Computed values

PET-MAD-S 1.6 (machine-learned potential) run on BaSrAg2Te2F2 (P4mm) finished: unit cell volume (8 atoms) = 191.5 Å³, volume per atom = 23.94 Å³